Computed values

1. Pd12Ag6Se [R-3]: r2SCAN Fermi-level DOS projected onto Pd 4d orbitals (per eV per Pd atom) 1.00, Fermi-level DOS projected onto Ag 4d orbitals (per eV per Ag atom) 0.091, Fermi-level DOS projected onto Se 4p orbitals (per eV per Se atom) 0.65
2. Ni2ScCaSi4 [Amm2]: r2SCAN Fermi-level DOS projected onto Ca 3d orbitals (per eV per Ca atom) 0.25, Fermi-level DOS projected onto Sc 3d orbitals (per eV per Sc atom) 0.60, Fermi-level DOS projected onto Ni 3d orbitals (per eV per Ni atom) 0.31, Fermi-level DOS projected onto Si 3p orbitals (per eV per Si atom) 0.21
3. Ir3MgLa2P4 [P-4m2]: r2SCAN Fermi-level DOS projected onto La 5d orbitals (per eV per La atom) 0.35, Fermi-level DOS projected onto La 4f orbitals (per eV per La atom) 0.089, Fermi-level DOS projected onto Ir 5d orbitals (per eV per Ir atom) 0.38, Fermi-level DOS projected onto P 3p orbitals (per eV per P atom) 0.21
4. Zr3MoAl8 [R3m]: r2SCAN Fermi-level DOS projected onto Zr 4d orbitals (per eV per Zr atom) 0.71, Fermi-level DOS projected onto Mo 4d orbitals (per eV per Mo atom) 0.97, Fermi-level DOS projected onto Al 3p orbitals (per eV per Al atom) 0.10
5. CdAuLa [P-62m]: r2SCAN Fermi-level DOS projected onto La 5d orbitals (per eV per La atom) 1.32, Fermi-level DOS projected onto La 4f orbitals (per eV per La atom) 0.17, Fermi-level DOS projected onto Au 5d orbitals (per eV per Au atom) 0.058, Fermi-level DOS projected onto Cd 4d orbitals (per eV per Cd atom) 0.009
6. Ga5RhNi4 [P4/mmm]: r2SCAN Fermi-level DOS projected onto Ni 3d orbitals (per eV per Ni atom) 0.49, Fermi-level DOS projected onto Rh 4d orbitals (per eV per Rh atom) 0.39, Fermi-level DOS projected onto Ga 4s orbitals (per eV per Ga atom) 0.044, Fermi-level DOS projected onto Ga 4p orbitals (per eV per Ga atom) 0.21
7. Al4Au3La [P4/mmm]: r2SCAN Fermi-level DOS projected onto La 5d orbitals (per eV per La atom) 0.84, Fermi-level DOS projected onto La 4f orbitals (per eV per La atom) 0.12, Fermi-level DOS projected onto Au 5d orbitals (per eV per Au atom) 0.082, Fermi-level DOS projected onto Al 3p orbitals (per eV per Al atom) 0.40
8. NbGa3 [I4/mmm]: r2SCAN Fermi-level DOS projected onto Nb 4d orbitals (per eV per Nb atom) 0.49, Fermi-level DOS projected onto Ga 4s orbitals (per eV per Ga atom) 0.003, Fermi-level DOS projected onto Ga 4p orbitals (per eV per Ga atom) 0.026
9. AgRh5Y6 [Immm]: r2SCAN Fermi-level DOS projected onto Y 4d orbitals (per eV per Y atom) 0.43, Fermi-level DOS projected onto Rh 4d orbitals (per eV per Rh atom) 0.44, Fermi-level DOS projected onto Ag 4d orbitals (per eV per Ag atom) 0.063
10. Pd9Mn2Nb [P4/mmm]: r2SCAN Fermi-level DOS projected onto Nb 4d orbitals (per eV per Nb atom) 0.64, Fermi-level DOS projected onto Mn 3d orbitals (per eV per Mn atom) 0.18, Fermi-level DOS projected onto Pd 4d orbitals (per eV per Pd atom) 0.48
11. NiMg2Ca8 [C2/m]: r2SCAN Fermi-level DOS projected onto Ca 3d orbitals (per eV per Ca atom) 0.80, Fermi-level DOS projected onto Ni 3d orbitals (per eV per Ni atom) 0.25
12. Co8La3SrP8 [P4/mmm]: r2SCAN Fermi-level DOS projected onto Sr 4d orbitals (per eV per Sr atom) 0.33, Fermi-level DOS projected onto La 5d orbitals (per eV per La atom) 0.58, Fermi-level DOS projected onto La 4f orbitals (per eV per La atom) 0.11, Fermi-level DOS projected onto Co 3d orbitals (per eV per Co atom) 0.64, Fermi-level DOS projected onto P 3p orbitals (per eV per P atom) 0.30
13. PdRuNiTa [Pmmm]: r2SCAN Fermi-level DOS projected onto Ta 5d orbitals (per eV per Ta atom) 0.18, Fermi-level DOS projected onto Ni 3d orbitals (per eV per Ni atom) 0.84, Fermi-level DOS projected onto Ru 4d orbitals (per eV per Ru atom) 0.65, Fermi-level DOS projected onto Pd 4d orbitals (per eV per Pd atom) 0.31
14. In2IrNiMg4 [P-6m2]: r2SCAN Fermi-level DOS projected onto Ni 3d orbitals (per eV per Ni atom) 0.60, Fermi-level DOS projected onto Ir 5d orbitals (per eV per Ir atom) 0.54, Fermi-level DOS projected onto In 5s orbitals (per eV per In atom) 0.066, Fermi-level DOS projected onto In 5p orbitals (per eV per In atom) 0.78
15. Pt4La2GeAs3 [P-4m2]: r2SCAN Fermi-level DOS projected onto As 4p orbitals (per eV per As atom) 0.29
16. Mn2Cr6V [C2/m]: r2SCAN Fermi-level DOS projected onto V 3d orbitals (per eV per V atom) 0.71, Fermi-level DOS projected onto Cr 3d orbitals (per eV per Cr atom) 0.48, Fermi-level DOS projected onto Mn 3d orbitals (per eV per Mn atom) 0.49